Formula & Symmetry & Theory & Result \\
\hline
TiPdPtZn & I$\bar{4}$m2, #119 & r2SCAN meta-GGA & electric field gradient V$_{zz}$ at Zn -0.17 ×10²¹ V/m²; electric field gradient asymmetry η at the zinc nucleus 0.00; size of the Zn NMR quadrupolar coupling C$_Q$ 0.494 MHz; maximum zinc nuclear quadrupole resonance (NQR) frequency 0.148 MHz \\
Sc$_2$Ag$_4$In & R$\bar{3}$m, #166 & r2SCAN meta-GGA & electric field gradient V$_{zz}$ at Sc 0.31 ×10²¹ V/m²; electric field gradient asymmetry η at the scandium nucleus 0.00; size of the Sc NMR quadrupolar coupling C$_Q$ 1.64 MHz; maximum scandium nuclear quadrupole resonance (NQR) frequency 0.351 MHz; electric field gradient V$_{zz}$ at In 9.75 ×10²¹ V/m²; electric field gradient asymmetry η at the indium nucleus 0.00 \\
TaRu$_2$Te$_6$ & C2/m, #12 & r2SCAN+rVV10 & electric field gradient V$_{zz}$ at Ru 4.72 ×10²¹ V/m²; electric field gradient asymmetry η at the ruthenium nucleus 0.41; size of the Ru NMR quadrupolar coupling C$_Q$ 52.5 MHz; maximum ruthenium nuclear quadrupole resonance (NQR) frequency 15.3 MHz; electric field gradient V$_{zz}$ at Ta -18.5 ×10²¹ V/m²; electric field gradient asymmetry η at the tantalum nucleus 0.37 \\
TiCoAl2 & Cmcm & r2SCAN meta-GGA & electric field gradient V$_{zz}$ at Ti -4.29 ×10²¹ V/m²; electric field gradient asymmetry η at the titanium nucleus 0.25; size of the Ti NMR quadrupolar coupling C$_Q$ 25.6 MHz; maximum titanium nuclear quadrupole resonance (NQR) frequency 5.46 MHz; electric field gradient V$_{zz}$ at Co -2.25 ×10²¹ V/m²; electric field gradient asymmetry η at the cobalt nucleus 0.63 \\
CaBi$_2$ScO$_6$ & R3, #146 & r2SCAN meta-GGA & electric field gradient V$_{zz}$ at Ca 1.83 ×10²¹ V/m²; electric field gradient asymmetry η at the calcium nucleus 0.00; size of the Ca NMR quadrupolar coupling C$_Q$ 1.81 MHz; maximum calcium nuclear quadrupole resonance (NQR) frequency 0.387 MHz; electric field gradient V$_{zz}$ at Sc 2.04 ×10²¹ V/m²; electric field gradient asymmetry η at the scandium nucleus 0.00 \\
Zr$_3$SnO$_8$ & P$\bar{4}$3m, #215 & r2SCAN meta-GGA & electric field gradient V$_{zz}$ at Zr -8.95 ×10²¹ V/m²; electric field gradient asymmetry η at the zirconium nucleus 0.00; size of the Zr NMR quadrupolar coupling C$_Q$ 38.1 MHz; maximum zirconium nuclear quadrupole resonance (NQR) frequency 11.4 MHz; electric field gradient V$_{zz}$ at Sn 0.00 ×10²¹ V/m² \\
Ti$_5$VC$_3$ & C2/m, #12 & r2SCAN meta-GGA & electric field gradient V$_{zz}$ at V 7.06 ×10²¹ V/m²; electric field gradient asymmetry η at the vanadium nucleus 0.83; size of the V NMR quadrupolar coupling C$_Q$ 8.88 MHz; maximum vanadium nuclear quadrupole resonance (NQR) frequency 1.76 MHz \\
Tl$_2$Hg$_3$Te$_4$ & C2/c, #15 & r2SCAN+rVV10 & electric field gradient V$_{zz}$ at Tl 7.66 ×10²¹ V/m²; electric field gradient asymmetry η at the thallium nucleus 0.94 \\
KLiCeS$_3$ & P2$_1$/m, #11 & r2SCAN+rVV10 & electric field gradient V$_{zz}$ at K -0.75 ×10²¹ V/m²; electric field gradient asymmetry η at the potassium nucleus 0.33; size of the K NMR quadrupolar coupling C$_Q$ 1.09 MHz; maximum potassium nuclear quadrupole resonance (NQR) frequency 0.553 MHz; electric field gradient V$_{zz}$ at Li 0.044 ×10²¹ V/m²; electric field gradient asymmetry η at the lithium nucleus 0.88 \\
Cs2AgRhBr6 & Fm-3m & r2SCAN+rVV10 & electric field gradient V$_{zz}$ at Cs 0.00 ×10²¹ V/m²; electric field gradient V$_{zz}$ at Ag 0.00 ×10²¹ V/m²; electric field gradient V$_{zz}$ at Rh 0.00 ×10²¹ V/m²; electric field gradient V$_{zz}$ at Br 46.3 ×10²¹ V/m²; electric field gradient asymmetry η at the bromine nucleus 0.00; size of the Br NMR quadrupolar coupling C$_Q$ 345 MHz \\
ZrMoMn & Imma, #74 & r2SCAN meta-GGA & electric field gradient V$_{zz}$ at Zr -1.80 ×10²¹ V/m²; electric field gradient asymmetry η at the zirconium nucleus 0.13; size of the Zr NMR quadrupolar coupling C$_Q$ 7.67 MHz; maximum zirconium nuclear quadrupole resonance (NQR) frequency 2.29 MHz; electric field gradient V$_{zz}$ at Mo 8.26 ×10²¹ V/m²; electric field gradient asymmetry η at the molybdenum nucleus 0.16 \\
Sc$_2$Co$_5$GaSi$_2$ & P4/mbm, #127 & r2SCAN meta-GGA & electric field gradient V$_{zz}$ at Sc 2.84 ×10²¹ V/m²; electric field gradient asymmetry η at the scandium nucleus 0.55; size of the Sc NMR quadrupolar coupling C$_Q$ 15.1 MHz; maximum scandium nuclear quadrupole resonance (NQR) frequency 3.13 MHz; electric field gradient V$_{zz}$ at Ga 2.25 ×10²¹ V/m²; electric field gradient asymmetry η at the gallium nucleus 0.00 \\
RbUO$_2$(AsO$_4$) & C2/c, #15 & r2SCAN meta-GGA & electric field gradient V$_{zz}$ at As 0.88 ×10²¹ V/m²; electric field gradient asymmetry η at the arsenic nucleus 0.45; size of the As NMR quadrupolar coupling C$_Q$ 6.60 MHz; maximum arsenic nuclear quadrupole resonance (NQR) frequency 3.41 MHz \\
CaPu$_2$Te$_4$ & I$\bar{4}$2d, #122 & r2SCAN+rVV10 & electric field gradient V$_{zz}$ at Ca 1.58 ×10²¹ V/m²; electric field gradient asymmetry η at the calcium nucleus 0.00; size of the Ca NMR quadrupolar coupling C$_Q$ 1.56 MHz; maximum calcium nuclear quadrupole resonance (NQR) frequency 0.333 MHz; electric field gradient V$_{zz}$ at Te -2.92 ×10²¹ V/m²; electric field gradient asymmetry η at the tellurium nucleus 0.67 \\
SrAu2Al2 & I4/mmm & r2SCAN meta-GGA & electric field gradient V$_{zz}$ at Sr -1.64 ×10²¹ V/m²; electric field gradient asymmetry η at the strontium nucleus 0.00; size of the Sr NMR quadrupolar coupling C$_Q$ 12.1 MHz; maximum strontium nuclear quadrupole resonance (NQR) frequency 2.01 MHz; electric field gradient V$_{zz}$ at Al 0.27 ×10²¹ V/m²; electric field gradient asymmetry η at the aluminum nucleus 0.00 \\
SrY$_2$Se$_3$ & Immm, #71 & r2SCAN+rVV10 & electric field gradient V$_{zz}$ at Sr -2.69 ×10²¹ V/m²; electric field gradient asymmetry η at the strontium nucleus 0.34; size of the Sr NMR quadrupolar coupling C$_Q$ 19.8 MHz; maximum strontium nuclear quadrupole resonance (NQR) frequency 3.27 MHz; electric field gradient V$_{zz}$ at Y 2.50 ×10²¹ V/m²; electric field gradient asymmetry η at the yttrium nucleus 0.06 \\
Ni$_3$TeO$_6$ & R$\bar{3}$, #148 & r2SCAN+U & electric field gradient V$_{zz}$ at Ni -2.23 ×10²¹ V/m²; electric field gradient asymmetry η at the nickel nucleus 0.92; size of the Ni NMR quadrupolar coupling C$_Q$ 8.72 MHz; maximum nickel nuclear quadrupole resonance (NQR) frequency 4.94 MHz \\
KTaBr$_3$Cl$_3$ & R3m, #160 & r2SCAN+rVV10 & electric field gradient V$_{zz}$ at Cl 7.93 ×10²¹ V/m²; electric field gradient asymmetry η at the chlorine nucleus 0.41; size of the Cl NMR quadrupolar coupling C$_Q$ 15.7 MHz; maximum chlorine nuclear quadrupole resonance (NQR) frequency 8.05 MHz \\
C$_{16}$H$_{14}$N$_4$NiO$_6$S$_4$ & P$\bar{1}$, #2 & r2SCAN+rVV10 & electric field gradient V$_{zz}$ at Ni -14.1 ×10²¹ V/m²; electric field gradient asymmetry η at the nickel nucleus 0.05; size of the Ni NMR quadrupolar coupling C$_Q$ 55.1 MHz; maximum nickel nuclear quadrupole resonance (NQR) frequency 27.6 MHz \\
U$_3$O$_7$F & Amm2, #38 & r2SCAN+U & electric field gradient V$_{zz}$ at F 6.18 ×10²¹ V/m²; electric field gradient asymmetry η at the fluorine nucleus 0.05 \\
BaAgAuBi$_2$ & P2$_1$/m, #11 & r2SCAN+rVV10 & electric field gradient V$_{zz}$ at Ba -2.20 ×10²¹ V/m²; electric field gradient asymmetry η at the barium nucleus 0.60; size of the Ba NMR quadrupolar coupling C$_Q$ 12.6 MHz; maximum barium nuclear quadrupole resonance (NQR) frequency 6.64 MHz; electric field gradient V$_{zz}$ at Ag -3.23 ×10²¹ V/m²; electric field gradient asymmetry η at the silver nucleus 0.47 \\
Zr$_{10}$CrSb$_5$ & I422, #97 & r2SCAN meta-GGA & electric field gradient V$_{zz}$ at Cr 3.99 ×10²¹ V/m²; electric field gradient asymmetry η at the chromium nucleus 0.00; size of the Cr NMR quadrupolar coupling C$_Q$ 14.5 MHz; maximum chromium nuclear quadrupole resonance (NQR) frequency 7.23 MHz \\
Cu$_2$Cd Laves phase & P6$_3$/mmc, #194 & r2SCAN meta-GGA & electric field gradient V$_{zz}$ at Cd -3.77 ×10²¹ V/m²; electric field gradient asymmetry η at the cadmium nucleus 0.00 \\
Nb$_3$Rh$_2$Au & P4/mmm, #123 & r2SCAN meta-GGA & electric field gradient V$_{zz}$ at Rh 1.92 ×10²¹ V/m²; electric field gradient asymmetry η at the rhodium nucleus 0.00 \\